Within r²SCAN+U, NiFe2SiO6 (P-1) is found to have a density of 4.67 g/cm³ and an energy above competing phases of 48 meV/atom. CaYF5 (C2/c, no. 15) was studied in DFT-r2SCAN, where its density equals 4.21 g/cm³. Sr2NiF6 (P42/mnm, no. 136) was studied in r²SCAN+U, where its density equals 3.96 g/cm³. Within r²SCAN+rVV10, amorphous Al49Ta30Hf21 oxide (remark: a learned potential made the glass) is found to have a density of 6.369 g/cm³, a Young's modulus of 129.653 GPa, a mean coordination of the cations of 5.215, a mean bond length of 1.931 Å and a formation energy of -3.247 eV/atom. Within DFT-r2SCAN, Ni3Zn22 (C2/m, no. 12) is found to have a density of 7.88 g/cm³, an energy above competing phases of -2 meV/atom, a cohesive energy of 1.97 eV/atom and a states at Fermi level of 0.16 per eV per atom. L12 Co3Pt was studied in DFT-r2SCAN, where its density equals 12.65 g/cm³, its energy above competing phases equals 33 meV/atom, its cohesive energy equals 5.05 eV/atom and its states at Fermi level equals 0.61 per eV per atom. Ti2MoAs5 (C2/m, no. 12) was studied in r²SCAN+rVV10, where its density equals 6.71 g/cm³, its energy above competing phases equals 131 meV/atom, its cohesive energy equals 4.43 eV/atom and its states at Fermi level equals 0.19 per eV per atom. Bi4Fe2O9 (Pc) was studied in r²SCAN+U, where its density equals 8.16 g/cm³ and its energy above competing phases equals 63 meV/atom. amorphous silicon germanium boron oxide (Ge/(Si+Ge+B) = 0.3, B/(Si+Ge+B) = 0.11) was studied in r²SCAN+rVV10 (remark: a learned potential made the glass), where its density equals 2.576 g/cm³, its Young's modulus equals 47.143 GPa, its mean coordination of the cations equals 3.887, its mean bond length equals 1.637 Å and its formation energy equals -2.531 eV/atom. Within DFT-r2SCAN, KLi2InF6 (R-3, no. 148) is found to have a density of 3.153 g/cm³, a mean distance to the nearest neighbour of 2.043 Å, a lattice constant a of 5.287 Å, a lattice constant c of 18.39 Å and a mean distance from the K site to its 6 nearest neighbours of 2.648 Å. Within DFT-r2SCAN, Nb2Be17 (R-3m, no. 166) is found to have a density of 3.35 g/cm³, an energy above competing phases of -34 meV/atom, a cohesive energy of 4.29 eV/atom and a states at Fermi level of 0.20 per eV per atom. In experiments on it, the density is 3.23 g/cm³ (hR19). Na2VO3 (Pnma, no. 62) was studied in r²SCAN+U, where its density equals 3.30 g/cm³ and its energy above competing phases equals 31 meV/atom. Within DFT-r2SCAN, LiCo2O4 (Fd-3m) is found to have a density of 5.04 g/cm³, an energy above competing phases of -26 meV/atom, a cohesive energy of 4.72 eV/atom and a states at Fermi level of 0.60 per eV per atom. Within DFT-r2SCAN, CoGaAl2 (Cm, no. 8) (no spin) is found to have a density of 5.30 g/cm³, a cohesive energy of 4.01 eV/atom and a states at Fermi level of 0.227 per eV per atom. Within DFT-r2SCAN, CaTi5Ag (Cmc21) is found to have a density of 4.61 g/cm³, an energy above competing phases of 37 meV/atom, a cohesive energy of 4.10 eV/atom and a states at Fermi level of 0.68 per eV per atom. Nb2CoNi5 (C222, no. 21) was studied in DFT-r2SCAN, where its density equals 9.298 g/cm³, its mean distance to the nearest neighbour equals 2.560 Å, its lattice constant a equals 5.131 Å, its lattice constant b equals 7.299 Å, its lattice constant c equals 5.133 Å and its mean distance from Co to its 12 nearest neighbours equals 2.569 Å. Nb3In (Pm-3n) was studied in DFT-r2SCAN, where its density equals 8.75 g/cm³, its energy above competing phases equals 33 meV/atom, its cohesive energy equals 5.48 eV/atom and its states at Fermi level equals 1.62 per eV per atom. C12H12CoN4O4 (C2/c, no. 15) was studied in r²SCAN+rVV10 (remark: elastically unstable), where its density equals 1.78 g/cm³. Tl12CuIn13Se26 (R3) was studied in DFT-r2SCAN, where its density equals 7.08 g/cm³, its energy above competing phases equals 40 meV/atom and its cohesive energy equals 3.05 eV/atom. ruthenium diboride (Pmmn, no. 59) was studied in DFT-r2SCAN, where its density equals 7.55 g/cm³, its energy above competing phases equals -13 meV/atom and its states at Fermi level equals 0.18 per eV per atom. In experiments on it, the density is 7.567 g/cm³ (X-ray). Within DFT-r2SCAN, Mg2Si2GeO8 (C2, no. 5) is found to have a density of 4.150 g/cm³, a mean distance to the nearest neighbour of 1.816 Å, a lattice constant a of 10.08 Å, a lattice constant b of 5.573 Å, a lattice constant c of 4.624 Å and a β of the conventional cell of 109.7 °. RhCuGa2 (P4222, no. 93) was studied in r²SCAN+rVV10, where its density equals 9.54 g/cm³, its energy above competing phases equals 50 meV/atom, its cohesive energy equals 4.44 eV/atom and its states at Fermi level equals 0.09 per eV per atom. Within r²SCAN+rVV10, amorphous Ge–Sb–Te–S (18 at.% Ge, 29 at.% Sb, 22 at.% Te and 31 at.% S) (remark: a learned potential made the glass) is found to have a density of 4.777 g/cm³, a Young's modulus of 22.235 GPa, a mean coordination of 2.697, a mean bond length of 2.593 Å and a formation energy of -0.089 eV/atom. Within r²SCAN+U, CuZnAsO4 (R3, no. 146) is found to have a density of 4.65 g/cm³ and an energy above competing phases of 34 meV/atom.